Calculated properties

Within PBEsol+DMFT, NbTaS3Se [P3m1, no. 156] is found to have a computed energy gap of 0.00 eV.
magnesium zinc cobalt oxide (Mg14ZnCoO16) [P4/mmm, no. 123] was studied in HSE06, where its computed energy gap equals 4.67 eV.
Within HISS, intermetallic Mo4Cu [I4/m, no. 87] is found to have a computed energy gap of 0.00 eV.
Within HSE06, lithium thallium silver chloride (LiTlAgCl3) [P2_1/m, no. 11] is found to have a computed energy gap of 4.10 eV.